NbNi7 [P-6m2] by PET-OMat-S (machine-learned potential) => unit cell volume (8 atoms) 92.74 Å³
MoTc2Si [P4/mmm, No. 123] by DFT-PBEsol => unit cell volume 110.3 Å³, number of formula units Z 2, volume per atom 13.79 Å³
NiOsAl2 [I4/mmm, No. 139] by DFT (r2SCAN) => volume of the conventional unit cell 203.4 Å³, number of atoms in the cell 16
TiW2N3 [I4/mmm, No. 139] by DFT (r2SCAN) => volume of the conventional unit cell 122.9 Å³, number of formula units Z 2
thorium(II) oxide [P4/nmm, No. 129] by r2SCAN+rVV10 => cell volume 91.48 Å³, number of atoms in the cell 4, volume per atom 22.87 Å³
LiCu24Al7 [Imm2, No. 44] by DFT (r2SCAN) => cell volume V 768.0 Å³, number of atoms in the cell 64
NiPbH6 [R-3m, No. 166] by DFT-PBEsol => unit cell volume (hexagonal axes, Z = 3) 208.6 Å³
Ru3Al [Immm] by DFT (r2SCAN) => cell volume 107.8 Å³, number of atoms in the cell 8
Cu2C [Fm-3m, No. 225] by DFT-PBEsol => volume of the conventional unit cell 118.5 Å³, number of formula units Z 4, volume per atom 9.872 Å³
Co2PtSe4 [Fd-3m, No. 227] by DFT (r2SCAN) => cell volume 1011 Å³, number of formula units Z 8
SiGe [Fmmm] by DFT (r2SCAN) => unit-cell volume (16 atoms) 361.0 Å³
CuNiAsO4 [P-1] by r2SCAN+U => unit cell volume (14 atoms) 188.4 Å³
Ge3Si3N8 [Pm, No. 6] by PET-OMAD-S (machine-learned potential) => unit-cell volume 159.6 Å³, number of atoms in the cell 14, volume per atom 11.40 Å³
pyrochlore yttrium ruthenate by MACE-MPA-0 (machine-learned potential) => unit-cell volume (Z = 8) 1080 Å³
Ga6TeSe3S2 [Cm, No. 8] by PBE+D3(BJ) => volume of the conventional unit cell (Z = 2) 586.3 Å³
WNi6Sn [P4/mmm, No. 123] by DFT (r2SCAN) => unit cell volume (8 atoms) 96.99 Å³
Nb11Mo [Cmmm, No. 65] by DFT (r2SCAN) => cell volume V (Z = 2) 426.8 Å³, volume per atom 17.78 Å³
B3AlN4 [P-43m] by DFT-PBEsol => unit cell volume (8 atoms) 55.73 Å³, volume per atom 6.967 Å³
CuSn2Sb [R-3m, No. 166] by PET-OMat-S (machine-learned potential) => cell volume (hexagonal axes) 293.2 Å³, number of atoms in the cell 12
PdNiSn2 [P4mm, No. 99] by DFT-PBEsol => unit-cell volume (Z = 1) 70.10 Å³, volume per atom 17.53 Å³
SnSi4Ge2C [Cm] by DFT (LDA) => cell volume V (16 atoms) 298.3 Å³
Sn2SH2 [C2/m, No. 12] by rev-vdW-DF2 => unit-cell volume 377.6 Å³, number of formula units Z 4, volume per atom 18.88 Å³
Zr5Ru3 [P4/mmm] by CHGNet 0.3.0 (machine-learned potential) => volume of the unit cell 154.5 Å³, number of formula units Z 1, volume per atom 19.31 Å³
TiSnS4 [Imma, No. 74] by MACE-MPA-0 (machine-learned potential) => volume of the conventional unit cell (Z = 4) 532.3 Å³